Computed values

formula & space group & system & theory & remark & result \\
\hline
CsLi$_{2}$(OH)$_{3}$ & P2$_{1}$/m & n-type conduction & HSE06 + SOC & - & Seebeck coefficient at 900 K (doping 1e+18 per cm³) -549 μV/K; Seebeck coefficient at 900 K (doping 1e+19 per cm³) -352 μV/K; Seebeck coefficient at 900 K (doping 1e+20 per cm³) -168 μV/K \\
hexagonal GaS & - & n-type conduction & r2SCAN + SOC & - & Seebeck coefficient at 900 K (doping 1e+18 per cm³) -724 μV/K; Seebeck coefficient at 900 K (doping 1e+19 per cm³) -526 μV/K; Seebeck coefficient at 900 K (doping 1e+20 per cm³) -328 μV/K; Seebeck coefficient at 900 K (doping 1e+21 per cm³) -140 μV/K \\
Mg3Si4O10(OH)2 & P-1 & electrons & r2SCAN + SOC & - & Seebeck coefficient at 900 K (doping 1e+18 per cm³) -546 μV/K; Seebeck coefficient at 900 K (doping 1e+19 per cm³) -350 μV/K; Seebeck coefficient at 900 K (doping 1e+20 per cm³) -166 μV/K \\
hafnium platinum gallium antimonide Hf$_{2}$Pt$_{2}$GaSb & I$\bar{4}$2d & n-type conduction & r2SCAN + SOC & The undoped crystal's own electrons and holes change the coefficient by 10 μV/K or more up to 10¹⁸ per cm³ at 900 K, and the second set's often at heavier doping and lower temperature too. Those values hang on the gap, and on giving electrons and holes the same relaxation time. HSE06 gives these bands a gap of 1.20 eV & Seebeck coefficient at 900 K (doping 1e+18 per cm³) -510 μV/K; Seebeck coefficient at 900 K (doping 1e+19 per cm³) -518 μV/K; Seebeck coefficient at 900 K (doping 1e+20 per cm³) -326 μV/K; Seebeck coefficient at 900 K (doping 1e+21 per cm³) -148 μV/K \\
ScOF & P2$_{1}$/c & hole-type charge carriers & HSE06 + SOC & - & Seebeck coefficient at 900 K (doping 1e+18 per cm³) 852 μV/K; Seebeck coefficient at 900 K (doping 1e+19 per cm³) 654 μV/K; Seebeck coefficient at 900 K (doping 1e+20 per cm³) 455 μV/K; Seebeck coefficient at 900 K (doping 1e+21 per cm³) 257 μV/K \\
SrGe2 & P-3m1 & holes & r2SCAN + SOC & The undoped crystal's own electrons and holes change the coefficient by 10 μV/K or more up to 10²⁰ per cm³ at 300 K, up to 10²⁰ at 600 K and up to 10²⁰ at 900 K, and the second set's often at heavier doping and lower temperature too. Those values, of which some even have their sign reversed, hang on the overlap, and on giving electrons and holes the same relaxation time. r2SCAN can close a real gap. HSE06 gives these bands no gap & Seebeck coefficient at 900 K (doping 1e+18 per cm³) -41 μV/K; Seebeck coefficient at 900 K (doping 1e+19 per cm³) -40 μV/K; Seebeck coefficient at 900 K (doping 1e+20 per cm³) -29 μV/K; Seebeck coefficient at 900 K (doping 1e+21 per cm³) 31 μV/K \\
CaAgSeF & P4/nmm & hole-type charge carriers & r2SCAN + SOC & - & Seebeck coefficient at 900 K (doping 1e+18 per cm³) 752 μV/K; Seebeck coefficient at 900 K (doping 1e+19 per cm³) 554 μV/K; Seebeck coefficient at 900 K (doping 1e+20 per cm³) 357 μV/K; Seebeck coefficient at 900 K (doping 1e+21 per cm³) 169 μV/K \\
Y$_{2}$Si$_{3}$O$_{3}$N$_{4}$ & P$\bar{4}$2$_{1}$m & hole-type charge carriers & HSE06 + SOC & - & Seebeck coefficient at 900 K (doping 1e+18 per cm³) 717 μV/K; Seebeck coefficient at 900 K (doping 1e+19 per cm³) 519 μV/K; Seebeck coefficient at 900 K (doping 1e+20 per cm³) 323 μV/K; Seebeck coefficient at 900 K (doping 1e+21 per cm³) 142 μV/K \\
BaZr(BO3)2 & R-3c & electrons & r2SCAN + SOC & - & Seebeck coefficient at 900 K (doping 1e+18 per cm³) -714 μV/K; Seebeck coefficient at 900 K (doping 1e+19 per cm³) -516 μV/K; Seebeck coefficient at 900 K (doping 1e+20 per cm³) -321 μV/K; Seebeck coefficient at 900 K (doping 1e+21 per cm³) -146 μV/K \\
BeCdGe$_{2}$As$_{4}$ & I$\bar{4}$ & hole-type charge carriers & r2SCAN + SOC & The undoped crystal's own electrons and holes change the coefficient by 10 μV/K or more up to 10¹⁸ per cm³ at 600 K and up to 10¹⁹ at 900 K, and the second set's often at heavier doping and lower temperature too. Those values hang on the gap, and on giving electrons and holes the same relaxation time. r2SCAN usually makes a gap too narrow. HSE06 gives these bands a gap of 0.91 eV & Seebeck coefficient at 900 K (doping 1e+18 per cm³) 57 μV/K; Seebeck coefficient at 900 K (doping 1e+19 per cm³) 396 μV/K; Seebeck coefficient at 900 K (doping 1e+20 per cm³) 252 μV/K; Seebeck coefficient at 900 K (doping 1e+21 per cm³) 116 μV/K \\
cubic spinel CdIn$_{2}$O$_{4}$ & - & n-type conduction & r2SCAN + SOC & - & Seebeck coefficient at 900 K (doping 1e+18 per cm³) -435 μV/K; Seebeck coefficient at 900 K (doping 1e+19 per cm³) -243 μV/K; Seebeck coefficient at 900 K (doping 1e+20 per cm³) -90 μV/K \\
intermetallic Sr$_{3}$In$_{5}$ & Cmcm & hole-type charge carriers & r2SCAN + SOC & The undoped crystal's own electrons and holes change the coefficient by 10 μV/K or more up to 10²¹ per cm³ at 300 K, up to 10²¹ at 600 K and up to 10²¹ at 900 K, and the second set's often at heavier doping and lower temperature too. Those values hang on the overlap, and on giving electrons and holes the same relaxation time. r2SCAN can close a real gap. HSE06 gives these bands no gap & Seebeck coefficient at 900 K (doping 1e+18 per cm³) 21 μV/K; Seebeck coefficient at 900 K (doping 1e+19 per cm³) 20 μV/K; Seebeck coefficient at 900 K (doping 1e+20 per cm³) 20 μV/K; Seebeck coefficient at 900 K (doping 1e+21 per cm³) 16 μV/K \\
ordered Ba$_{0.5}$Ca$_{1.5}$Si$_{5}$O$_{3}$N$_{6}$ & P1 & n-type conduction & HSE06 + SOC & - & Seebeck coefficient at 900 K (doping 1e+18 per cm³) -602 μV/K; Seebeck coefficient at 900 K (doping 1e+19 per cm³) -404 μV/K; Seebeck coefficient at 900 K (doping 1e+20 per cm³) -209 μV/K; Seebeck coefficient at 900 K (doping 1e+21 per cm³) -47 μV/K \\
Sb$_{2}$TeSe$_{2}$ & R$\bar{3}$m & n-type conduction & r2SCAN + SOC & The undoped crystal's own electrons and holes change the coefficient by 10 μV/K or more up to 10¹⁸ per cm³ at 600 K and up to 10¹⁹ at 900 K, and the second set's often at heavier doping and lower temperature too. Those values hang on the gap, and on giving electrons and holes the same relaxation time. r2SCAN usually makes a gap too narrow. HSE06 gives these bands a gap of 0.50 eV & Seebeck coefficient at 900 K (doping 1e+19 per cm³) -187 μV/K; Seebeck coefficient at 900 K (doping 1e+20 per cm³) -234 μV/K; Seebeck coefficient at 900 K (doping 1e+21 per cm³) -119 μV/K \\